* GeS [F$\bar{4}$3m, no. 216]: DFT-LDA cell volume (Z = 4) 208.4 Å³
* ordered Al$_{0.25}$Ga$_{0.75}$Sb [P3m1, no. 156]: MACE-MPA-0 (machine-learned potential) cell volume 238.2 Å³, number of atoms in the cell 8, volume per atom 29.77 Å³
* C$_7$H$_7$BrN$_2$O [P$\bar{1}$, no. 2]: rVV10 cell volume (Z = 2) 376.6 Å³
* ScAlAs2 [P4/mmm]: DFT-LDA cell volume (Z = 1) 75.81 Å³
* RbBe$_4$As$_3$ [P4/mmm, no. 123]: DFT (PBEsol) cell volume 140.8 Å³, number of formula units Z 1, volume per atom 17.60 Å³
* ZrCuSi$_2$ [P4/nmm, no. 129]: AM05 cell volume 120.6 Å³, number of atoms in the cell 8
* zinc-blende GeC [F-43m]: DFT (PBEsol) cell volume 95.03 Å³, number of formula units Z 4, volume per atom 11.88 Å³
* L10 FePt [P4/mmm, no. 123]: DFT (PBEsol) cell volume 26.80 Å³, number of atoms in the cell 2
* BaCaAg$_2$Te$_2$F$_2$ [P4mm, no. 99]: PET-MAD-S 1.6 (machine-learned potential) cell volume 184.2 Å³, number of formula units Z 1, volume per atom 23.03 Å³
* Al$_3$PAs$_2$ [C2/m, no. 12]: r²SCAN+D3(BJ) cell volume 205.8 Å³, number of atoms in the cell 12
* LaInBi [P4/nmm]: r²SCAN+rVV10 cell volume (Z = 6) 582.1 Å³
* CuAl$_2$O$_4$ spinel: MACE-MPA-0 (machine-learned potential) cell volume (Z = 8) 545.5 Å³
* AuGaGeSe$_4$ [C2, no. 5]: PET-MAD-S 1.6 (machine-learned potential) cell volume (Z = 2) 348.7 Å³, volume per atom 24.91 Å³
* ordered Ga$_{0.5}$Al$_{0.5}$As$_{0.5}$Sb$_{0.5}$ [Pmc2$_1$, no. 26]: DFT (PBEsol) cell volume 205.5 Å³, number of atoms in the cell 8, volume per atom 25.69 Å³
* HfNbSi2O8 [I-4]: SevenNet-0 (machine-learned potential) cell volume (Z = 2) 236.4 Å³
* otavite (CdCO$_3$): HSE06 hybrid DFT cell volume (hexagonal axes) 348.9 Å³, number of formula units Z 6, volume per atom 11.63 Å³
* Li$_2$O [Fm$\bar{3}$m, no. 225]: PBEsol+D3(BJ) cell volume (Z = 4) 95.49 Å³, volume per atom 7.957 Å³
* NbI$_5$ [P$\bar{1}$, no. 2]: revPBE+D3 cell volume 433.0 Å³, number of atoms in the cell 12, volume per atom 36.08 Å³
* K3Al2GaSb3H3 [Cm]: DFT (PBEsol) cell volume 608.0 Å³, number of atoms in the cell 24
* Au2Zn3 [R-3m]: r2SCAN meta-GGA cell volume (hexagonal axes, Z = 3) 231.5 Å³
* FePdPt$_3$ [Cm, no. 8]: EAM (force field) cell volume 140.4 Å³, number of atoms in the cell 10
* YInOS$_2$ [P4/nmm, no. 129]: OFR2 cell volume 188.8 Å³, number of atoms in the cell 10, volume per atom 18.88 Å³
* Hf$_2$Ti$_2$In$_2$AlGa [Pmm2, no. 25]: HSE06 hybrid DFT cell volume 298.4 Å³, number of formula units Z 2, volume per atom 18.65 Å³
* Y$_2$PtZn [P4/mmm, no. 123]: r²SCAN+rVV10 cell volume 86.37 Å³, number of atoms in the cell 4